We ran r2SCAN+rVV10 on As5 Sr2 Y5 (space group #139) and found that its unit cell volume is 706.3 Å³, its number of formula units Z is 2 and its volume per atom is 29.43 Å³.
When purple gold (AuAl2) is calculated with MACE-MPA-0 (machine-learned potential), the unit cell volume is 222.6 Å³, the number of formula units Z is 4 and the volume per atom is 18.55 Å³.